DFT results

Q: What does PET-OMat-S (machine-learned potential) give for K3Cu3As2 [R-3m, #166]?
A: The cell volume V (hexagonal axes) is 604.3 Å³, the number of atoms in the cell is 24 and the volume per atom is 25.18 Å³.

Task: estimate the r2SCAN+rVV10 result for LiZr2Bi3 [P-4m2, #115].
Answer: volume of the unit cell (Z = 1) 146.6 Å³

Task: estimate the r2SCAN+rVV10 result for K2Mg2Si2O7 [P-31m, #162].
Answer: volume of the conventional unit cell (Z = 1) 145.9 Å³

Task: estimate the r2SCAN result for PdAu2Bi3 [R-3m].
Answer: unit cell volume (hexagonal axes, 18 atoms) 444.1 Å³ and volume per atom 24.67 Å³

Task: estimate the r2SCAN result for Ti4ZnC2As [P-6m2, #187].
Answer: unit cell volume (Z = 1) 108.0 Å³

Task: estimate the HSE12s result for ordered Ba2In0.5Ga2.5Si [Imm2, #44].
Answer: cell volume V 698.3 Å³ and number of atoms in the cell 24

Q: What does PBEsol give for Mn4P3 [C2/m]?
A: The unit cell volume (Z = 4) is 321.0 Å³ and the volume per atom is 11.46 Å³.

Task: estimate the r2SCAN result for La2Al2Ge3 [C2/m, #12].
Answer: unit cell volume (Z = 4) 668.6 Å³

Task: estimate the MACE-MPA-0 (machine-learned potential) result for BaAu2AgZn2 [P-3m1].
Answer: conventional cell volume (Z = 1) 137.6 Å³

Q: What does HSE06 give for Li7NbP4 [P-43m, #215]?
A: The unit cell volume (Z = 1) is 202.6 Å³ and the volume per atom is 16.88 Å³.

Q: What does optB88-vdW give for Sn2CGe [P-4m2, #115]?
A: The unit cell volume is 183.8 Å³ and the number of formula units Z is 2.

Task: estimate the r2SCAN result for Cs3GeF7 [P4/mbm].
Answer: conventional cell volume 436.5 Å³ and number of atoms in the cell 22

Task: estimate the PBEsol result for Chevrel-phase UMo6S8.
Answer: unit cell volume (hexagonal axes) 771.8 Å³ and number of atoms in the cell 45

Q: What does PET-MAD-S 1.6 (machine-learned potential) give for NbCu2 [P6422, #181]?
A: The unit cell volume (9 atoms) is 127.2 Å³ and the volume per atom is 14.13 Å³.

Q: What does r2SCAN+SOC give for In4AlN2P3 [R3m]?
A: The unit cell volume (hexagonal axes) is 608.7 Å³ and the number of atoms in the cell is 30.

Q: What does PBEsol give for Ga2Sb [P63/mmc, #194]?
A: The cell volume (6 atoms) is 127.6 Å³.